Simulation summary

BiInSn2Te4 (I-4m2) by r²SCAN+rVV10 => spectral width of the indefinite-permittivity range 0.00 eV, mean imaginary part of the interband dielectric function from 800 to 2500 nm 59
tetragonal SnCu₅Ge (P4/mmm) by r2SCAN => spectral width of the indefinite-permittivity range 0.00 eV, mean imaginary part of the interband dielectric function from 800 to 2500 nm 14
hexagonal In₂La (P6/mmm) by r2SCAN => spectral width of the indefinite-permittivity range 0.00 eV, mean imaginary part of the interband dielectric function from 800 to 2500 nm 30
trigonal Zn₂Pd₂LaCa (P3̄m1) by r2SCAN => spectral width of the indefinite-permittivity range 0.00 eV, mean imaginary part of the interband dielectric function from 800 to 2500 nm 33
tetragonal Ga₄CuIr₃ (I4/mmm) by r2SCAN => spectral width of the indefinite-permittivity range 0.00 eV, mean imaginary part of the interband dielectric function from 800 to 2500 nm 32
monoclinic BiGaAu₂ (C2/m) by r2SCAN => spectral width of the indefinite-permittivity range 0.00 eV, mean imaginary part of the interband dielectric function from 800 to 2500 nm 51
SrNi2Rh (R-3m) by r2SCAN => spectral width of the indefinite-permittivity range 0.00 eV, mean imaginary part of the interband dielectric function from 800 to 2500 nm 38
SrMg4Ga4 (P42/nmc) by r2SCAN => spectral width of the indefinite-permittivity range 0.00 eV, mean imaginary part of the interband dielectric function from 800 to 2500 nm 43